Calculated properties

According to DFT (r2SCAN), orthorhombic Nb₅Ru₆Pd (Immm, #71) has a formation energy per atom of -0.3 eV/atom.

According to r2SCAN+rVV10, PtO2 (R-3m) has a formation energy per atom of -0.6 eV/atom. Measurements on PtO2 (phase not stated) find a formation enthalpy of -133.98 kJ/mol (298 K).

According to DFT (r2SCAN), IrNiSn4 (P4/mmm) has a formation energy per atom of -0.2 eV/atom.

According to DFT (r2SCAN), tetragonal Sc₃CuIn₂ (P4/mmm, #123) has a formation energy per atom of -0.5 eV/atom.